DFT results

Q: What does PBEsol+DMFT give for MoIr3Co2 in P-6m2?
A: The Sommerfeld constant is 58.668 mJ/(mol K²).

Q: What does DFT-r2SCAN give for BaNiIn6 in P4/mmm?
A: The E_above_hull is 48 meV/atom, the cohesive energy per atom is 2.98 eV atom⁻¹, the DOS at the Fermi level is 0.32 per eV per atom, the γ_band is 6.16 mJ/(mol K²) and the density is 7.16 g/cm³.